* CdZn$_3$Se$_3$Te [R3m]: r2SCAN formation energy per atom -0.7 eV atom⁻¹
* ZrS$_3$ [Cmcm], n-type carriers: r2SCAN + spin-orbit coupling thermoelectric power at 900 K and a carrier density of 1e+18 cm⁻³ -648 μV/K, thermoelectric power at 900 K and a carrier density of 1e+19 cm⁻³ -456 μV/K, thermoelectric power at 900 K and a carrier density of 1e+20 cm⁻³ -263 μV/K, thermoelectric power at 900 K and a carrier density of 1e+21 cm⁻³ -119 μV/K
* TaW4Cr4 [I4/mmm], at 6 GPa: r2SCAN mean density of states in a window of roughly ±0.2 eV centred on E$_F$ 0.493 states/eV per atom
* In3GeO6 [Cmc21], holes: HSE06 + spin-orbit coupling thermoelectric power at 600 K and a carrier density of 1e+18 cm⁻³ -2 μV/K, thermoelectric power at 600 K and a carrier density of 1e+19 cm⁻³ -2 μV/K, thermoelectric power at 600 K and a carrier density of 1e+20 cm⁻³ -3 μV/K, thermoelectric power at 600 K and a carrier density of 1e+21 cm⁻³ -6 μV/K